Formula & Space group & Method & Cell volume V (6 atoms) [Å³] & Volume per atom [Å³] \\
\hline
MoNbTa & I4mm & DFT-PBE & 104.0 & 17.33 \\